{"formula": "NiSnF8", "sg": "Imm2", "xc": "r2SCAN+rVV10", "magnetic moment [μB/formula unit]": 0.00}
{"formula": "TlCrTaO6", "sg": "Ima2", "xc": "PBE+U", "magnetic moment [μB/formula unit]": 0.00}
{"formula": "Ag8Al7O12(AsO4)", "sg": "P1", "xc": "r2SCANh", "magnetic moment [μB/formula unit]": 0.00}
{"formula": "Ti7V2Os8Si2", "sg": "I4/mmm", "xc": "r²SCAN", "magnetic moment [μB/formula unit]": 0.00}
{"formula": "FeIr2Co", "sg": "Pmmn", "xc": "MS-B86bl", "remark": "another spin order may be lower", "magnetic moment [μB/formula unit]": 3.39}
{"formula": "Li2CuBN2", "sg": "C2/m", "xc": "r2SCAN+rVV10", "magnetic moment [μB/formula unit]": 0.00}
{"formula": "MgZnAs4", "sg": "F222", "xc": "r²SCAN", "magnetic moment [μB/formula unit]": 0.00}
{"formula": "LaVMnP2", "sg": "I-4m2", "xc": "SCAN+rVV10", "remark": "doubtful; another spin order may be lower", "magnetic moment [μB/formula unit]": 1.32}
{"formula": "SrGdCuO4", "sg": "I4mm", "xc": "HSEsol", "remark": "another spin order may be lower", "magnetic moment [μB/formula unit]": 7.0}
{"formula": "IrS2", "sg": "Pbcn", "xc": "r²SCAN", "magnetic moment [μB/formula unit]": 0.00}
{"formula": "Nb2WCoB3", "sg": "Cmcm", "xc": "r²SCAN", "remark": "the magnetic order is undecided", "magnetic moment [μB/formula unit]": 0.00}
{"formula": "HfZrNi2", "sg": "Amm2", "xc": "r²SCAN", "magnetic moment [μB/formula unit]": 0.00}